[N12-SX] KZnP, (11-20) film, about 8 Å thick, with Na for the outermost K: calculated bandgap energy = 2.36 eV
[DFT-r2SCAN] VRh4Zn2Sn [P4/mmm]: average volume of vanadium atoms by Bader partitioning = 9.7 Å3, average volume of rhodium atoms by Bader partitioning = 17.0 Å3, average volume of zinc atoms by Bader partitioning = 10.9 Å3, average volume of tin atoms by Bader partitioning = 14.4 Å3
[r2SCAN+rVV10] Ta3SI7 [P3m1]: average partial charge on tantalum by Bader partitioning = 1.40 e, average partial charge on sulfur by Bader partitioning = -0.97 e, average partial charge on iodine by Bader partitioning = -0.46 e
[r2SCAN shifted to the HSE06 gap] Rb₂SnO₆H₆ [R3̄]: refractive index n (λ → ∞) = 1.60, ε_∞ = 2.56, n at 589 nm = 1.61, optical anisotropy Δn in the long-wavelength limit = 0.006, birefringence at 589 nm = 0.006, V-number = 60
[DFT-r2SCAN] CaMg2F6 [P42/mnm]: V/N = 12.4 Å³/atom
[r2SCAN+U] MgNiF₆ (magnesium nickel fluoride) [R3̄]: static dielectric constant = 5.3
[DFT-r2SCAN] Ti₂TaGaC₂ (titanium tantalum gallium carbide) [P6₃/mmc]: density of states at the Fermi level with spin-orbit coupling = 0.33 per eV per atom
[DFT-HSE06] 4H-SiC, Cd-for-C substitution, 2b site (1/3, 2/3, 0.44) (remark: further charges may be stable): 0–0 transition energy for electron capture starting from charge state +2 = 1.71 eV, reorganization energy for electron capture by the q = +2 defect = 0.25 eV, average phonon energy ⟨ħω⟩ for electron trapping at a defect of charge +2 = 75 meV, lower limit on the Huang–Rhys factor for electron capture by a center of charge +2 = 3.3, classical electron capture barrier ΔE_b (initial charge +2) = 2.14 eV, peak emission energy E_em for electron capture at charge +2 (if radiative) = 1.46 eV
[DFT (LDA)] zinc-blende CdSe [F4̄3m], +3% uniaxial deformation along [110]: strain-induced change in total energy = 3.528 meV atom⁻¹, tension-positive uniaxial stress = 1.366 GPa
[r2SCAN+rVV10] Cs₂BiTe₃ (cesium bismuth telluride) [Cmcm]: shortest Bi–Te bond length = 2.85 Å, shortest Cs–Te bond length = 3.87 Å
[DFT-r2SCAN] Sc3MgIn4 [I4/mmm], (114) surface, ending in Sc3MgIn4 over Sc3MgIn4: surface energy γ = 1.01 J m-2
[DFT-r2SCAN] Y₂InSi₂ (yttrium indium silicide) [P4/mbm] (remark: metallic, and in good metals electrons carry most of the heat): bulk/shear modulus ratio = 1.51, longitudinal sound velocity v_L = 5.26 km/s, shear-wave speed c_s = 3.12 km/s, mean sound speed = 3.45 km/s, T_D = 368 K, theoretical minimum κ_L = 0.82 W/m·K
[DFT-r2SCAN] amorphous Ta52Mo38Ni10 (remark: a learned potential made the glass; some cells are partly ordered): mass per unit volume = 13.5 g cm⁻³
[DFT-r2SCAN] In₈Se (indium selenide) [I4/mmm]: electron occupation of the 5s subshell per indium atom = 1.4, DOS-weighted average of E − E_F over occupied In 5s states = -4.40 eV, electron occupation of the 5p subshell per indium atom = 1.6, DOS-weighted average of E − E_F over occupied In 5p states = -3.59 eV, electron occupation of the 4p subshell per selenium atom = 4.4, DOS-weighted average of E − E_F over occupied Se 4p states = -3.07 eV
[DFT-r2SCAN] Ag-Co-Al compound Ag₂CoAl₃ [P4/mmm]: density of states within about 0.2 eV of the Fermi energy = 0.196 states/eV per atom, spin polarization near the Fermi level = -10.55 %, maximum atom-resolved spin moment = 0.942 μ_B
[DFT-HSE06] melt-quenched amorphous indium-gallium-zinc-oxygen (14.3 at.% In, 14.3 at.% Ga, 14.3 at.% Zn and 57.1 at.% O), aluminum on the indium site (Al_In), mean over sites (remark: this method failed its lab check; a learned potential made the glass; the carrier often lies away from the defect): (+1/0) defect level above the top of the valence band = 0.58 eV, (+1/0) defect level below the bottom of the conduction band = 2.11 eV
[r2SCAN with HSE06 band edges] aragonite-type PbCO₃, F-for-O substitution, Wyckoff position 8d at (0.09, 0.04, 0.82): (+1/-1) defect level above the top of the valence band = 3.17 eV, (+1/-1) defect level below the bottom of the conduction band = 1.46 eV
[r2SCAN+rVV10] Cs2LaInBr6 [P21/c]: formation enthalpy = -1.88 eV atom⁻¹
[DFT-r2SCAN] CmPt₂ [Fd3̄m]: bulk/shear modulus ratio = 2.29, longitudinal sound velocity v_L = 3.84 km/s, shear-wave speed c_s = 2.02 km/s, mean sound speed = 2.26 km/s, T_D = 251 K, theoretical minimum κ_L = 0.61 W/m·K
[DD-RSH-CAM] Ca₂ZnO₃ (calcium zinc oxide) [Cmc2₁], La-for-Ca substitution: (+1/0) defect level above the top of the valence band = 5.73 eV, (+1/0) defect level below the bottom of the conduction band = 0.07 eV
[r2SCAN with spin–orbit coupling] Ba2In2O5 [P4/mmm], holes (remark: The undoped crystal's own electrons and holes change the coefficient by 10 μV/K or more up to 10¹⁸ per cm³ at 600 K and up to 10¹⁹ at 900 K, and the second set's often at heavier doping and lower temperature too. Those values, of which some even have their sign reversed, hang on the gap, and on giving electrons and holes the same relaxation time. r2SCAN usually makes a gap too narrow. HSE06 gives these bands a gap of 1.45 eV): S (900 K, doping 1e+18 cm⁻³) = -31 μV K⁻¹, S (900 K, doping 1e+19 cm⁻³) = 505 μV K⁻¹, S (900 K, doping 1e+20 cm⁻³) = 349 μV K⁻¹, S (900 K, doping 1e+21 cm⁻³) = 176 μV K⁻¹
[r2SCAN+rVV10] KLaS₄ (potassium lanthanum sulfide) [P4/nbm]: in-plane (ab) hole effective mass = 0.45 mₑ, effective mass of holes in the c direction = 32 mₑ
[DFT-r2SCAN] Zr₅Sb₄ (zirconium antimonide) [P6₃/mcm]: average volume of zirconium atoms by Bader partitioning = 16.8 Å3, average volume of antimony atoms by Bader partitioning = 29.0 Å3
[DFT-r2SCAN] Sc-Zr-Au compound ScZrAu₂ [P4/mmm]: shortest Sc–Au bond length = 2.87 Å, shortest Zr–Au bond length = 3.03 Å